DFT results

Q: What does r2SCAN meta-GGA give for HfAl$_4$GeSb [Pm]?
A: The unit cell volume (Z = 2) is 307.0 Å³.

Task: estimate the r2SCAN meta-GGA result for CoAuSn$_2$ [P$\bar{3}$m1].
Answer: unit cell volume (Z = 1) 77.16 Å³ and volume per atom 19.29 Å³

Q: What does DFT (PBE) give for Nb4C3N [Pmm2]?
A: The unit cell volume is 91.37 Å³ and the number of formula units Z is 1.

Q: What does DFT (PBEsol) give for Sc$_6$Pd$_3$Li$_2$Ag [Immm]?
A: The unit cell volume is 433.7 Å³ and the number of formula units Z is 2.